Calculated properties

[r2SCAN meta-GGA] Cu2Ni6Tm3 (Im-3m) (remark: 4f moments left out): magnetic moment per formula unit = 0.00 μB